DFT results

r²SCAN gives ZrFe6Ge4 (R-3m) a volume of the conventional unit cell (hexagonal axes, Z = 3) of 450.8 Å³.
r²SCAN gives Fe4Zn5 (I4/mmm, tetragonal) a unit cell volume of 230.8 Å³, a number of formula units Z of 2 and a volume per atom of 12.82 Å³.
r²SCAN predicts that KNaTlPO4 (I-4, tetragonal) has a unit cell volume (16 atoms) of 253.8 Å³.
BEEF-vdW gives pyrite-type zinc disulfide a unit cell volume of 220.4 Å³, a number of atoms in the cell of 12 and a volume per atom of 18.37 Å³.